At the r2SCAN+U+rVV10 shifted to the HSE06 gap level, PbMnVCl6 in P-31c shows a long-wavelength index of refraction of 1.94, an electronic part of the relative permittivity (ε$_{el}$) of 3.76, a 589 nm refractive index of 2.00, a long-wavelength Δn of 0.001, an optical birefringence at 589 nm of 0.005 and an Abbe coefficient of 22.

At the r2SCAN shifted to the HSE06 gap level, Ca$_4$Bi$_6$O$_{13}$ in Amm2 shows a long-wavelength index of refraction of 2.22, an electronic part of the relative permittivity (ε$_{el}$) of 4.92, a 589 nm refractive index of 2.33, a long-wavelength Δn of 0.124, an optical birefringence at 589 nm of 0.163 and an Abbe coefficient of 14.

According to r2SCAN shifted to the HSE06 gap, Lu$_2$ZnO$_4$ in Fd$\bar{3}$m has a long-wavelength index of refraction of 1.93, an electronic part of the relative permittivity (ε$_{el}$) of 3.74, a 589 nm refractive index of 1.97, an Abbe coefficient of 39, an absorption threshold for vertical transitions at α = 1 μm⁻¹ of 4.21 eV and a calculated offset of the absorption onset above the band gap of 0.02 eV.

At the r2SCAN+rVV10 shifted to the HSE06 gap level, Tl$_3$Bi$_3$NpS$_8$ in R$\bar{3}$m shows a long-wavelength index of refraction of 3.13, an electronic part of the relative permittivity (ε$_{el}$) of 9.80, a 589 nm refractive index of 3.71, a long-wavelength Δn of 0.036, an optical birefringence at 589 nm of 0.031 and an absorption threshold for vertical transitions at α = 1 μm⁻¹ of 1.70 eV.

According to r2SCAN shifted to the HSE06 gap, LiGdPtSn in F$\bar{4}$3m has a long-wavelength index of refraction of 4.26, an electronic part of the relative permittivity (ε$_{el}$) of 18.2, a 589 nm refractive index of 5.17, an absorption threshold for vertical transitions at α = 1 μm⁻¹ of 1.47 eV, a calculated offset of the absorption onset above the band gap of 0.50 eV and an absorption threshold for vertical transitions at α = 10 μm⁻¹ of 1.52 eV.

At the r2SCAN shifted to the HSE06 gap level, TlNbB$_2$O$_6$ in Pna2$_1$ shows a long-wavelength index of refraction of 1.94, an electronic part of the relative permittivity (ε$_{el}$) of 3.75, a 589 nm refractive index of 1.98, a long-wavelength Δn of 0.019, an optical birefringence at 589 nm of 0.023 and an Abbe coefficient of 27.

According to r2SCAN shifted to the HSE06 gap, Rb$_4$KAg$_3$F$_{12}$ in I4/mmm has a long-wavelength index of refraction of 2.28, an electronic part of the relative permittivity (ε$_{el}$) of 5.20, a 589 nm refractive index of 1.23, a long-wavelength Δn of 0.063, an optical birefringence at 589 nm of 0.192 and an absorption threshold for vertical transitions at α = 1 μm⁻¹ of 1.32 eV.

According to r2SCAN+U shifted to the HSE06 gap, SrCaMnF$_6$ in P312 has a long-wavelength index of refraction of 1.45, an electronic part of the relative permittivity (ε$_{el}$) of 2.10, a 589 nm refractive index of 1.46, a long-wavelength Δn of 0.027, an optical birefringence at 589 nm of 0.027 and an Abbe coefficient of 85.

At the r2SCAN shifted to the HSE06 gap level, lanthanum oxyselenide (La$_2$O$_2$Se) in I4/mmm shows a long-wavelength index of refraction of 2.30, an electronic part of the relative permittivity (ε$_{el}$) of 5.30, a 589 nm refractive index of 2.40, a long-wavelength Δn of 0.101, an optical birefringence at 589 nm of 0.130 and an Abbe coefficient of 17.

At the r2SCAN+rVV10 shifted to the HSE06 gap level, BaAgAuGeSe$_4$ in C2 shows a long-wavelength index of refraction of 2.73, an electronic part of the relative permittivity (ε$_{el}$) of 7.47, a 589 nm refractive index of 3.08, a long-wavelength Δn of 0.211, an optical birefringence at 589 nm of 0.338 and an absorption threshold for vertical transitions at α = 1 μm⁻¹ of 1.97 eV.

At the r2SCAN shifted to the HSE06 gap level, K2Tl2OsO6 in C2/m shows a long-wavelength index of refraction of 3.08, an electronic part of the relative permittivity (ε$_{el}$) of 9.52, a long-wavelength Δn of 1.808, an optical birefringence at 589 nm of 2.024 and an absorption threshold for vertical transitions at α = 1 μm⁻¹ of 1.03 eV.

At the r2SCAN shifted to the HSE06 gap level, K$_2$ZnCl$_2$F$_2$ in I4/mmm shows a long-wavelength index of refraction of 1.60, an electronic part of the relative permittivity (ε$_{el}$) of 2.56, a 589 nm refractive index of 1.61, a long-wavelength Δn of 0.055, an optical birefringence at 589 nm of 0.060 and an Abbe coefficient of 57.

According to r2SCAN shifted to the HSE06 gap, Sr$_2$Mg$_3$F$_{10}$ in C2/m has a long-wavelength index of refraction of 1.44, an electronic part of the relative permittivity (ε$_{el}$) of 2.08, a 589 nm refractive index of 1.45, a long-wavelength Δn of 0.006, an optical birefringence at 589 nm of 0.007 and an Abbe coefficient of 110.

According to r2SCAN+rVV10 shifted to the HSE06 gap, NaAlGeSe$_3$ in P2$_1$/m has a long-wavelength index of refraction of 2.80, an electronic part of the relative permittivity (ε$_{el}$) of 7.83, a 589 nm refractive index of 3.18, a long-wavelength Δn of 0.468, an optical birefringence at 589 nm of 1.009 and an absorption threshold for vertical transitions at α = 1 μm⁻¹ of 1.82 eV.

According to r2SCAN+U shifted to the HSE06 gap, CaFeCmHfO$_6$ in F$\bar{4}$3m has a long-wavelength index of refraction of 2.12, an electronic part of the relative permittivity (ε$_{el}$) of 4.48, a 589 nm refractive index of 2.17, an Abbe coefficient of 28, an absorption threshold for vertical transitions at α = 1 μm⁻¹ of 3.80 eV and a calculated offset of the absorption onset above the band gap of 0.08 eV.

According to r2SCAN+U+rVV10 shifted to the HSE06 gap, Tl$_2$WI$_2$Cl$_4$ in C2/m has a long-wavelength index of refraction of 2.29, an electronic part of the relative permittivity (ε$_{el}$) of 5.24, a 589 nm refractive index of 2.45, a long-wavelength Δn of 0.089, an optical birefringence at 589 nm of 0.121 and an absorption threshold for vertical transitions at α = 1 μm⁻¹ of 2.99 eV.